Crystal, Space group, Method, Result
PdPt2Si4, "R-3m, No. 166", r2SCAN, "unit cell volume (hexagonal axes, Z = 3) 334.7 Å³"
NiTeSe5, "P1, No. 1", r2SCAN+rVV10, volume of the unit cell 1662 Å³; number of atoms in the cell 63; volume per atom 26.38 Å³
Ta2MoNi, "P4/mmm, No. 123", HSE06, cell volume V 61.74 Å³; number of atoms in the cell 4; volume per atom 15.43 Å³
BaNiSiGe, "Pm, No. 6", HSEsol, volume of the conventional unit cell 161.6 Å³; number of formula units Z 2
Mg2AuZn3, "R-3m, No. 166", r2SCAN, "unit-cell volume (hexagonal axes, 18 atoms) 297.4 Å³"
Ca4Cl3FAt4, "I-42m, No. 121", rVV10, cell volume V 725.6 Å³; number of atoms in the cell 24; volume per atom 30.23 Å³
Ni2Co7, "Immm, No. 71", PBEsol, volume of the unit cell (18 atoms) 187.3 Å³
Sc3SiS2, "Immm, No. 71", r2SCAN, cell volume (12 atoms) 224.4 Å³; volume per atom 18.70 Å³
HfSe2, "P21/c, No. 14", r2SCAN, unit cell volume (12 atoms) 279.8 Å³; volume per atom 23.31 Å³
Na2Li2Zn2Se3S, "Cm, No. 8", r2SCAN, conventional cell volume 403.6 Å³; number of formula units Z 2
SiC, "P63/mmc, No. 194", r2SCAN, volume of the unit cell (Z = 2) 33.23 Å³
LaNbNi2Sn2, "Pmn21, No. 31", r2SCAN, unit cell volume 251.2 Å³; number of atoms in the cell 12; volume per atom 20.93 Å³
CsRbIn2Sb2Te2, P-1, r2SCAN+rVV10, unit cell volume (16 atoms) 641.3 Å³
Ca2Ni3CuSiGe, P3m1, r2SCAN+rVV10, unit-cell volume (8 atoms) 137.0 Å³; volume per atom 17.12 Å³
NaFeO6Br, P312, LDA+U, unit cell volume (Z = 1) 99.81 Å³
Pb4S3, "C2/m, No. 12", r2SCAN, cell volume V (14 atoms) 384.1 Å³; volume per atom 27.44 Å³
Sc4InYN6, "C2/m, No. 12", r2SCAN+D3(BJ)+SOC, volume of the unit cell (Z = 2) 288.3 Å³
HfNb2C2, "Immm, No. 71", r2SCAN, unit cell volume (10 atoms) 138.9 Å³
PbBi2S4, "Pnma, No. 62", HSEsol, cell volume V (28 atoms) 682.9 Å³
LuB3O6, Ibam, PBE, conventional cell volume 391.2 Å³; number of formula units Z 4
GeMo3C3Sn, Amm2, HSE06, conventional cell volume (16 atoms) 248.8 Å³
Pb2RuSnO6, "I4/m, No. 87", PBEsol, conventional cell volume 257.0 Å³; number of formula units Z 2
CaMnGe2O6, "C2/c, No. 15", r2SCAN+U, unit-cell volume (40 atoms) 496.8 Å³; volume per atom 12.42 Å³
La2Rh3, "Fdd2, No. 43", r2SCAN, unit cell volume (40 atoms) 854.0 Å³